Computed values

With r²SCAN, we obtain for NaIrTl2H6 (P-3m1) a unit cell volume (10 atoms) of 146.4 Å³ and a volume per atom of 14.64 Å³.
With r²SCAN, we obtain for La2RhPt3Sn4 (P-4m2) a unit cell volume of 225.3 Å³ and a number of formula units Z of 1.
Calculations on Ni2CuZn3 (P4/mmm) with GGA-PBEsol yield a unit cell volume of 70.72 Å³ and a number of atoms in the cell of 6.
Calculations on BiCdSe2Cl (Pnma) with r²SCAN+D3 yield a unit cell volume (20 atoms) of 518.8 Å³.
With r²SCAN+rVV10, we obtain for NaPb2PuBr8 (P-1) a unit cell volume (Z = 1) of 413.9 Å³ and a volume per atom of 34.49 Å³.
With r²SCAN-L, we obtain for MoRh2 (Immm) a unit cell volume (Z = 2) of 87.12 Å³.
Calculations on HfNb2N3 (P-3m1) with PET-MAD-S 1.6 (machine-learned potential) yield a unit cell volume of 66.87 Å³ and a number of formula units Z of 1.
Calculations on SrRh6SiP3 (P-6m2) with r²SCAN yield a unit cell volume of 159.1 Å³, a number of formula units Z of 1 and a volume per atom of 14.46 Å³.
Calculations on Sc2NiZnSi2 (Pmm2) with PET-OMat-S (machine-learned potential) yield a unit cell volume (6 atoms) of 95.47 Å³.
Calculations on MnFe5Co2 (I4/mmm) with GGA-PBEsol yield a unit cell volume of 174.8 Å³, a number of atoms in the cell of 16 and a volume per atom of 10.92 Å³.
With OFR2, we obtain for iridium trisilicide (IrSi3) (P63mc) a unit cell volume of 123.4 Å³ and a number of atoms in the cell of 8.
With GGA-PBEsol, we obtain for YScPd4Cu2 (Cmmm) a unit cell volume of 250.4 Å³ and a number of atoms in the cell of 16.
With r²SCAN, we obtain for CrNiC (Pmc21) a unit cell volume (6 atoms) of 57.12 Å³.
With PET-MAD-S 1.6 (machine-learned potential), we obtain for ordered Mg0.5Zn0.5CuGa (P-3m1) a unit cell volume (6 atoms) of 89.27 Å³.
With HSE06+D3(BJ), we obtain for Tl4O4ClFI2 (Fmm2) a unit cell volume (Z = 4) of 1041 Å³.
Calculations on NaAcP2S6 (P-1) with r²SCAN yield a unit cell volume (20 atoms) of 506.8 Å³.